| Compound | Symmetry | Functional | Result |
|---|---|---|---|
| TiOF | R-3m | PBEsol | unit cell volume (hexagonal axes) 178.2 Å³; number of formula units Z 6 |
| ZrIn2Ga intermetallic | I4/mmm | LDA | volume of the unit cell 156.5 Å³; number of formula units Z 2 |
| HgAg2SiS3Te | Cm | rev-vdW-DF2 | unit cell volume (16 atoms) 392.3 Å³ |
| VRuGa intermetallic | P6_3/mmc | r2SCAN | cell volume V (Z = 2) 81.46 Å³ |
| rutile OsO2 | - | PBE | cell volume V 64.72 Å³; number of atoms in the cell 6; volume per atom 10.79 Å³ |
| CaBiO2Br | I4mm | optB86b-vdW | conventional cell volume 194.9 Å³; number of formula units Z 2; volume per atom 19.49 Å³ |
| Ca4LaPd2 intermetallic | P2_1/m | r2SCAN | unit cell volume 420.6 Å³; number of atoms in the cell 14; volume per atom 30.04 Å³ |
| Rh2ZnAl intermetallic | Fm-3m | r2SCAN | unit-cell volume 211.4 Å³; number of atoms in the cell 16 |